1. tetragonal Ni12CrV3 [P4/mmm, tetragonal]: r²SCAN with spin–orbit coupling spin-only saturation magnetization μ₀M_s 0.36 T
2. tetragonal VMn2F8 [I-42m, tetragonal]: r²SCAN with spin–orbit coupling spin-only saturation magnetization μ₀M_s 1.04 T
3. orthorhombic IrFe14Mn [Cmmm, orthorhombic]: r²SCAN with spin–orbit coupling spin-only saturation magnetization μ₀M_s 2.51 T
4. spinel cadmium chromite [Fd-3m, cubic]: r²SCAN with spin–orbit coupling spin-only saturation magnetization μ₀M_s 0.87 T
5. tetragonal Mn3GeC [I4/mcm, tetragonal]: r²SCAN with spin–orbit coupling spin-only saturation magnetization μ₀M_s 0.21 T
6. tetragonal PtCo4 [I4/m, tetragonal]: r²SCAN with spin–orbit coupling spin-only saturation magnetization μ₀M_s 1.58 T
7. Ni2RhZn [I4/mmm]: r²SCAN with spin–orbit coupling spin-only saturation magnetization μ₀M_s 0.36 T
8. tetragonal PtVHf2 [P4/mmm, tetragonal]: r²SCAN with spin–orbit coupling spin-only saturation magnetization μ₀M_s 0.31 T